First-principles data

aragonite (CaCO3)
functional: r2SCAN meta-GGA
ΔE_hull: 0.0 meV/atom
atomization energy per atom: 6.08 eV atom⁻¹
D_calc: 2.97 g/cm3
expt.: density = 2.93 g/cm³ (aragonite, mineral specific gravity); CaCO3 (R-3c): cohesive energy = 2849.3 kJ/mol (298 K, standard enthalpy of atomisation)

β-Mg3As2 in P-3m1
functional: r²SCAN shifted to the HSE06 gap
calculated offset of the absorption onset above the band gap: 0.58 eV
direct optical absorption onset E_onset at 10 μm⁻¹: 2.81 eV
direct absorption coefficient at 589 nm: 0.99 per μm
ideal solar conversion efficiency of a 0.5 micron thick PV cell without phonon-assisted absorption: 17.1 %

Ba3AlSb3 in Cmce, p-type carriers
functional: r²SCAN + SOC
remark: The undoped crystal's own electrons and holes change the coefficient by 10 μV/K or more up to 10¹⁸ per cm³ at 600 K and up to 10¹⁹ at 900 K, and the second set's often at heavier doping and lower temperature too. Those values hang on the gap, and on giving electrons and holes the same relaxation time. r2SCAN usually makes a gap too narrow. HSE06 gives these bands a gap of 0.80 eV
maximum power factor divided by relaxation time at room temperature: 9.4 ×10¹⁰ W/(m K² s)
maximum power factor divided by relaxation time at 600 K: 19 ×10¹⁰ W/(m K² s)
maximum power factor divided by relaxation time at 900 K: 23 ×10¹⁰ W/(m K² s)

TaFeP in Pnma
functional: r2SCAN meta-GGA
ρλ figure of merit along the worst transport axis: 48.3 ×10⁻¹⁶ Ω m²